Computed values

zinc-blende beryllium sulphide (F-43m, cubic), substitutional phosphorus on the sulfur site (P$_{\mathrm{S}}$), at the allowed chemical potentials that minimize its formation energy
functional: r²SCAN with HSE06 band edges
defect formation energy at mid-gap: 1.01 eV

ordered AlOI$_{0.75}$Br$_{0.25}$ (Cm, monoclinic), same cell size and shape as Sc$_{4}$O$_{4}$I$_{3}$Br
functional: rVV10
remark: without LO-TO splitting
highest phonon wavenumber at q = 0 (without LO–TO splitting): 693 cm⁻¹

Ag2Al2SeS3 (C2), (110) surface
functional: r²SCAN
specific surface energy: 0.5 J/m^2

Ca$_{2}$FeO$_{4}$ (Pbam, orthorhombic)
functional: HSE06
max abs(m) in Fe atomic spheres: 3.32 μ_B
max abs(m) in O atomic spheres: 0.13 μ_B